With r²SCAN, we obtain for tetragonal Be₃Ni₄Ge (space group P4/mmm) a magnetic moment of 0.03 μB per atom.

With PBEsol, we obtain for tetragonal Al₂CuIr (space group P4/mmm) (lattice parameters set to NiCuAl₂ values) (remark: without LO-TO splitting) a highest zone-center phonon of 443 cm⁻¹.

With rev-vdW-DF2, we obtain for rock-salt TlBr (space group Fm-3m) a magnetic moment of 0.00 μB per atom.

Calculations on tetragonal LiBS₂ (space group I4̄2d) with r²SCAN yield a shear modulus of 41.5 GPa and a Young's modulus of 105 GPa.

Calculations on rhombohedral Sn₁₇In₂ (space group R3) with r²SCAN+rVV10 yield a formation energy of 0.03 eV per atom.

With HSE06, we obtain for monoclinic PdCl₂ (space group C2/m) a calculated band gap of 2.22 eV.

Calculations on tetragonal YLuLi₂O₄ (space group P4/mmm) with r²SCAN yield a magnetic moment of 0.00 μB per atom.

With r²SCAN, we obtain for tetragonal Au₂NaCs (space group P4/mmm) a magnetic moment of 0.00 μB per atom.